Calculations on an antimony vacancy (V_{Sb}) in chalcopyrite ZnSiSb2 (in the growth that favours it most) with r2SCAN+rVV10 with HSE06 band edges yield an E_form at the VBM (q = -2) of 2.96 eV and an E_form at the VBM (q = -3) of 3.89 eV.